Computed values

Calculations on Sc₂Ag₂Zn₁₅ in R3̄m with r²SCAN yield a volume of the conventional unit cell (hexagonal axes, Z = 3) of 869.2 Å³ and a volume per atom of 15.25 Å³. With rev-vdW-DF2, we obtain for manganese thiophosphate in C2/m a volume of the conventional unit cell of 398.6 Å³, a number of atoms in the cell of 20 and a volume per atom of 19.93 Å³.